DFT results

Task: estimate the Stillinger-Weber (force field) result for cadmium telluride (CdTe).
Answer: unit cell volume 271.8 Å³ and number of atoms in the cell 8

Q: What does SevenNet-l3i5 (machine-learned potential) give for SrRuSe3 (Pm-3m, No. 221)?
A: The volume of the unit cell (Z = 1) is 127.9 Å³.

Task: estimate the PET-OMAD-S (machine-learned potential) result for berlinite-type gallium phosphate.
Answer: unit-cell volume (Z = 3) 233.9 Å³

Task: estimate the PBEsol result for YGa (Cmcm, No. 63).
Answer: unit cell volume (Z = 4) 185.2 Å³

Q: What does PET-MAD-S 1.6+D3(BJ) (machine-learned potential) give for Al3GaAs4 (P-43m, No. 215)?
A: The unit-cell volume (8 atoms) is 180.4 Å³.

Task: estimate the HSE06 result for Sn4SSe3 (R-3m).
Answer: volume of the unit cell (hexagonal axes) 636.5 Å³, number of formula units Z 3 and volume per atom 26.52 Å³

Q: What does PBEsol give for YSc2Ga3N6 (P3m1, No. 156)?
A: The volume of the conventional unit cell (Z = 1) is 129.8 Å³.

Q: What does LDA give for Ca2AuCu (P4/mmm, No. 123)?
A: The cell volume V is 83.57 Å³ and the number of atoms in the cell is 4.

Task: estimate the HSE06 result for SrPdAuAsSb (P4/nmm, No. 129).
Answer: cell volume (Z = 2) 228.2 Å³

Q: What does PBEsol give for rutile VO2 (P42/mnm)?
A: The conventional cell volume is 57.84 Å³, the number of formula units Z is 2 and the volume per atom is 9.639 Å³.

Q: What does r2SCAN give for Sr2Sn2SeS3 (Cm, No. 8)?
A: The conventional cell volume is 441.8 Å³, the number of formula units Z is 2 and the volume per atom is 27.61 Å³.

Q: What does r2SCAN give for Ga2PSb (P3m1, No. 156)?
A: The unit cell volume is 97.54 Å³ and the number of atoms in the cell is 4.

Task: estimate the revTPSS result for ErBiW2O9 (Pnma, No. 62).
Answer: unit cell volume 711.4 Å³ and number of formula units Z 4

Q: What does PBE give for YCuAsH (P3m1, No. 156)?
A: The cell volume (4 atoms) is 59.72 Å³.

Task: estimate the r2SCAN result for Li2TiN2 (Pmma, No. 51).
Answer: unit cell volume 106.1 Å³ and number of formula units Z 2

Task: estimate the MACE-MPA-0 (machine-learned potential) result for NiCuAg (Cmcm, No. 63).
Answer: volume of the conventional unit cell (Z = 4) 164.0 Å³

Q: What does PBEsol give for ZnSc4As4S (R3m, No. 160)?
A: The conventional cell volume (hexagonal axes) is 777.7 Å³, the number of atoms in the cell is 30 and the volume per atom is 25.92 Å³.

Task: estimate the PBE+D3(BJ) result for BiSbTe3 (P21/m, No. 11).
Answer: cell volume 326.5 Å³ and number of formula units Z 2

Task: estimate the HSE06+D3(BJ) result for Hf2NbSnS8 (P2/m, No. 10).
Answer: cell volume V 246.1 Å³ and number of atoms in the cell 12

Q: What does r2SCAN+U give for LiMoF4 (P2/m, No. 10)?
A: The conventional cell volume (6 atoms) is 73.38 Å³.

Q: What does PBEsol+SOC give for tungsten diarsenide (WAs2) (P63/mmc, No. 194)?
A: The cell volume is 113.7 Å³, the number of atoms in the cell is 6 and the volume per atom is 18.96 Å³.

Q: What does PET-OMat-S (machine-learned potential) give for Na6ZnS4 (P63mc)?
A: The cell volume V is 483.7 Å³ and the number of atoms in the cell is 22.

Q: What does r2SCAN+rVV10 give for AuScS2 (R-3m, No. 166)?
A: The unit cell volume (hexagonal axes) is 268.3 Å³ and the number of atoms in the cell is 12.

Q: What does vdW-DF3-opt1 give for IrAuCu4 (Pmmm, No. 47)?
A: The cell volume V is 77.79 Å³ and the number of atoms in the cell is 6.